First-principles data

DFT-PBEsol predicts that orthorhombic Ti3Co3RuAl (C222_1, No. 20) has a lattice constant a of 5.888 Å, a lattice constant b of 11.83 Å, a lattice constant c of 5.882 Å, a density of 7.271 g/cm³, a mean distance to the nearest neighbour of 2.513 Å and a shortest distance from Co to its first shell of neighbours of 2.483 Å.
DFT-PBEsol predicts that a Co-for-Zn substitution in ilmenite-type zinc tin trioxide (R-3, No. 148) (7.14% Co) (remark: doubtful: the moment doesn't fit the electron count, so bands are partly filled on this k-mesh) has a net spin moment of the cell of 3.25 μB and a largest spin moment on one atom of 2.642 μB.
DFT-r2SCAN predicts that ZnGa2Al9 (P4/mmm) has a resistivity times mean free path along worst axis of 6.73 ×10⁻¹⁶ Ω m².
DFT-r2SCAN gives cubic Co4Ni8Zn3Ga (Pm-3m, No. 221) an energy above competing phases of 88 meV/atom and a states at Fermi level of 0.57 per eV per atom.
SevenNet-l3i5 (machine-learned potential) gives trigonal Li2SrPbP2 (P-3m1, No. 164) a formation energy of -0.66 eV per atom.
DFT-r2SCAN predicts that trigonal CaTiWO6 (P-31c, No. 163) has a quadrupole coupling size (Ti) of 0.846 MHz, a highest NQR line (Ti) of 0.181 MHz, a field gradient Vzz (W) of 4.37 ×10²¹ V/m², a field gradient's asymmetry (W) of 0.00, a field gradient Vzz (O) of 0.79 ×10²¹ V/m² and a field gradient's asymmetry (O) of 0.92.
r²SCAN+rVV10 predicts that the 237Np Mössbauer spectrum of hexagonal FrNpS2 (P6_3/mmc, No. 194) has an isomer shift against NpAl2 (Np) of 23 mm/s.
DFT-r2SCAN gives tetragonal Zn5TeSe4 (I-4m2, No. 119) (at 300 K) a frequency below which heat is carried (50%) of 41 cm-1 and a frequency below which heat is carried (90%) of 96 cm-1.